Simulation summary

r2SCAN predicts that TaW3Nb2 [Cmm2] has a resistivity ρ at 300 K of 13.7 micro-ohm cm.
r2SCAN predicts that ZrSc₂N₃ [P-3m1] has a resistivity ρ at 300 K of 18.4 micro-ohm cm.
PBEsol gives CuLuAs₂ [P4/nmm] a resistivity ρ at 300 K of 17.5 micro-ohm cm.
PBEsol gives ZnSc₂Si₂ [P4/mbm] a resistivity ρ at 300 K of 22.2 micro-ohm cm.
r2SCAN gives Ga₂Ag₃Sr [P6/mmm] a resistivity ρ at 300 K of 31.7 micro-ohm cm.
PBEsol gives Mo₃Nb₃Ge₂Si [P-62m] a resistivity ρ at 300 K of 61.4 micro-ohm cm.
PBEsol gives Cu5Sn [C2] a resistivity ρ at 300 K of 7.1 micro-ohm cm. As measured, Cu5Sn (phase not stated) has a resistivity of 27.5 μΩ cm (298 K).
PBEsol gives SnMnRu₂ [Fm-3m] a resistivity ρ at 300 K of 42.0 micro-ohm cm.
PBEsol gives NiTaSi [F-43m] (-1% biaxial strain in the (001) plane) a resistivity ρ at 300 K of 59.0 micro-ohm cm.
PBEsol gives Ni5Ge3 [C2/c] a resistivity ρ at 300 K of 35.0 micro-ohm cm.
r2SCAN predicts that Au₂La₅ [C2/c] has a resistivity ρ at 300 K of 261.6 micro-ohm cm.
r2SCAN gives PbPdCa [P-62m] a resistivity ρ at 300 K of 41.0 micro-ohm cm.
PBEsol predicts that kagome Sn₂Fe₃ has a resistivity ρ at 300 K of 52.0 micro-ohm cm.
PBEsol gives Y₃MgO [Pmmm] a resistivity ρ at 300 K of 33.3 micro-ohm cm.
r2SCAN predicts that TaTiWMo [F-43m] has a resistivity ρ at 300 K of 13.6 micro-ohm cm.
PBEsol predicts that WVTiSi₆ [Fmm2] has a resistivity ρ at 300 K of 21.5 micro-ohm cm.